We ran DFT (r2SCAN) on K3PdIn3O8 [R-3m] and found that its K 3p PDOS per atom integrated over occupied states is 5.9, its DOS-weighted average of E − E_VBM over occupied K 3p states is -12.33 eV, its Pd 4d PDOS per atom integrated over occupied states is 7.9, its DOS-weighted average of E − E_VBM over occupied Pd 4d states is -3.24 eV, its In 5s PDOS per atom integrated over occupied states is 0.6 and its DOS-weighted average of E − E_VBM over occupied In 5s states is -4.45 eV. We ran DFT (r2SCAN) on Au4Ga2Sn [Cmmm] and found that its ⟨q_Bader⟩(Au) is -0.54 e, its ⟨q_Bader⟩(Ga) is 0.71 e and its ⟨q_Bader⟩(Sn) is 0.75 e. When CoSnTeO6 [P-31c] is calculated with r²SCAN+U and HSE06, the wavenumber of the highest-lying longitudinal polar phonon is 718 cm⁻¹. When MgCd2O3 [P-3m1] is calculated with DFT (r2SCAN), the lowest Γ-point phonon frequency excluding acoustic modes (imaginary reported as negative) is 98.05 cm⁻¹, the orientation-averaged phonon thermal conductivity at 300 K is 6.412 W/mK, the lattice thermal conductivity perpendicular to the c axis at 300 K is 6.520 W/mK, the lattice contribution to the c-axis thermal conductivity at 300 K is 6.196 W/mK and the average κL at 300 K (isotopically pure) is 6.524 W/mK. When RbNaSb2O4 [C2] is calculated with DFT (r2SCAN), the hull distance is 29 meV/atom, the cohesive energy per atom is 3.89 eV atom⁻¹, the theoretical density is 4.24 g/cc and the formation energy per atom including spin-orbit coupling is -1.595 eV atom⁻¹. We ran r²SCAN+rVV10 on SbS8Cl3 [P-1] and found that its electron effective mass along an axis tilted 11 degrees from [011] is 1.9 m0, its mn* at 12° to the bc-plane normal is 3.3 m0 and its electron effective mass along an axis tilted 26 degrees from [01−1] is 5.0 m0. We ran r²SCAN with spin–orbit coupling on BaSrMnS3 [Cmcm] and found that its magnetocrystalline anisotropy energy per unit volume is 0.047 MJ/m³ and its anisotropy energy E_ani is 0.047 meV per magnetic atom. When La2BiO2 [I4/mmm] is calculated with vdW-DF3-opt1, the average DOS within approximately ±0.2 eV of the Fermi level is 0.160 states/eV per atom.